Calculated properties

ZrFe$_{0.5}$Co$_{0.5}$Si [Pnma], random solid solution by r2SCAN meta-GGA -> formation energy -0.73 eV per atom
Pt$_{3}$CoO$_{4}$ [Cc] by PBE+U -> formation energy -0.72 eV per atom
Mg$_{4}$Pt$_{3}$Au [P4/mmm] by r2SCAN meta-GGA -> formation energy -0.83 eV per atom
PrCuSe$_{2}$ [P2$_{1}$/c] by r2SCAN meta-GGA -> formation energy -1.45 eV per atom
K$_{2}$MgZrS$_{4}$ [P2/m] by r2SCAN meta-GGA -> formation energy -1.73 eV per atom
WPt$_{4}$Cu$_{3}$ [I4/mmm] by r2SCAN meta-GGA -> formation energy -0.20 eV per atom
In$_{2}$Ir$_{2}$O$_{7}$ [Fd$\bar{3}$m] by r2SCAN meta-GGA -> formation energy -1.32 eV per atom
Pt$_{2}$AgB [Cmmm] by MS-PBEl (remark: doubtful: it includes the strain energy of another functional's geometry) -> formation energy -0.01 eV per atom